crystal	case	theory	zero-phonon line for hole capture in charge state 0 [eV]	d_FC (hole capture, initial charge state 0) [eV]	mean phonon energy ħω for hole capture at q = 0 [meV]	lower-bound Huang-Rhys factor for capture of a hole by the defect with charge 0	classical activation barrier to radiationless hole capture at a centre of charge 0 [eV]	PL band maximum ħω_max for radiative capture of a VBM hole in charge state 0 [eV]
B-tantala	Mo substitutional on Ta	r2SCAN with HSE06 band edges	3.04	0.92	83	11.0	1.23	2.12